First-principles data

crystalline MoC on amorphous HfSiO4 was studied in r2SCAN with HSE06 band edges (remark: a learned potential made the glass; doubtful), where its hole barrier equals 4.065 eV.

Within r2SCAN, MnCN2 [R-3m] is found to have a bulk modulus of 103 GPa.

Sc5Hf2Zr4 [C2/m] was studied in r2SCAN, where its formation energy equals 0.06 eV per atom.

Within HSE06+SOC, holes in CdSe [R3m] is found to have a Seebeck coefficient at 300 K (doping 1e+18 per cm³) of 506 μV/K, a Seebeck coefficient at 300 K (doping 1e+19 per cm³) of 311 μV/K, a Seebeck coefficient at 300 K (doping 1e+20 per cm³) of 135 μV/K and a Seebeck coefficient at 300 K (doping 1e+21 per cm³) of 37 μV/K.